Simulation summary

* AgSb2O6 in C2/m: r²SCAN E_above_hull 31 meV atom⁻¹, cohesive energy per atom 3.95 eV/atom, ρ_calc 6.46 g/cc, formation energy with SOC -1.166 eV/atom